Computed values

[r2SCAN+rVV10] triclinic C₈H₇CoNO₅ [P1̄]: separation of the two highest valence bands in the VBM spin channel = 0.06 eV